Computed values

MgAu₂F₁₂ [#115] | PET-MAD-S 1.6+D3(BJ) (machine-learned potential) | cell volume V (15 atoms) 225.0 Å³
KCuSn₄Te₅ [#82] | r²SCAN | cell volume V 706.0 Å³ | number of formula units Z 2
Mg₂Pb₂SnS₅ [#160] | GGA-PBEsol | cell volume V (hexagonal axes, Z = 3) 661.5 Å³ | volume per atom 22.05 Å³
tetragonal SrTiO₃ | GGA-PBEsol | cell volume V (Z = 4) 235.4 Å³
InAl3AsPSb2 [Cm] | AM05 | cell volume V 426.0 Å³ | number of formula units Z 2
RhTeCl [P-3m1] | vdW-DF-cx | cell volume V (Z = 2) 136.1 Å³
Ba₂Pd₄PSb₃ [#99] | PET-OMat-S (machine-learned potential) | cell volume V 249.9 Å³ | number of formula units Z 1
SnHgSeTe [R3m] | PBE+D3(BJ) | cell volume V (hexagonal axes) 392.0 Å³ | number of atoms in the cell 12 | volume per atom 32.66 Å³
BeHg₃Te₂S₂ [#35] | SOGGA | cell volume V 416.2 Å³ | number of formula units Z 2
CoPdGe₄ [#166] | r²SCAN+rVV10 | cell volume V (hexagonal axes, Z = 3) 290.0 Å³ | volume per atom 16.11 Å³
C₁₆H₁₄O₄S₂ [#2] | r²SCAN+rVV10 | cell volume V (72 atoms) 727.2 Å³
Ge₂SnN₄ [#9] | GGA-PBE | cell volume V (28 atoms) 360.2 Å³
Pt₃IrTe₈ [#12] | r²SCAN+rVV10 | cell volume V (24 atoms) 596.4 Å³ | volume per atom 24.85 Å³
Sr₂C₃ [#12] | r²SCAN | cell volume V 173.9 Å³ | number of formula units Z 2
NiMn₂ReO₆ [#146] | r²SCAN+U | cell volume V (hexagonal axes) 326.7 Å³ | number of formula units Z 3
TiPtIr₂Si₄ [#6] | GGA-PBEsol | cell volume V (Z = 1) 118.1 Å³
CsCaBr₃ [#194] | GGA-PBEsol | cell volume V (10 atoms) 363.5 Å³
NaPrS₂ [#166] | r²SCAN | cell volume V (hexagonal axes) 299.0 Å³ | number of atoms in the cell 12
Zn₇S₃SeTe₃ [#160] | GGA-PBEsol | cell volume V (hexagonal axes, 42 atoms) 977.2 Å³
Sc₃BSn [#166] | r²SCAN | cell volume V (hexagonal axes, 15 atoms) 302.3 Å³
Se₄SCl₂ [#1] | r²SCAN+rVV10 | cell volume V 190.3 Å³ | number of formula units Z 1
B1 InAs | r²SCAN+SOC | cell volume V (Z = 4) 183.5 Å³
YTiSi [#129] | GGA-PBE | cell volume V 123.7 Å³ | number of atoms in the cell 6
SrScGeH [#187] | PET-OMat-S+D3(BJ) (machine-learned potential) | cell volume V (Z = 1) 80.91 Å³
Hf3VO8 [P-4m2] | PET-OMat-S (machine-learned potential) | cell volume V 130.5 Å³ | number of formula units Z 1 | volume per atom 10.88 Å³
Ta₂In₂C [#164] | r²SCAN | cell volume V 86.70 Å³ | number of atoms in the cell 5
Rb₂SeCl₆ [#225] | PET-MAD-S 1.6 (machine-learned potential) | cell volume V (Z = 4) 1024 Å³
WVO₄ [#65] | PET-OMat-S (machine-learned potential) (remark: doubtful: it relaxed to a cell whose proportions differ from the given one's by over 8%) | cell volume V (12 atoms) 137.6 Å³
K₂CaH₂I₂ [#123] | SevenNet-0+D3(BJ) (machine-learned potential) | cell volume V 220.1 Å³ | number of formula units Z 1
Nb₂Zn [#140] | BEEF-vdW | cell volume V (12 atoms) 204.6 Å³
ordered Mg₀.₅Cd₀.₅Cu₂O₃ [#25] | r²SCAN | cell volume V 129.2 Å³ | number of atoms in the cell 12
K₂PbSnH₆ [#123] | PET-MAD-S 1.6 (machine-learned potential) | cell volume V (Z = 1) 172.7 Å³ | volume per atom 17.27 Å³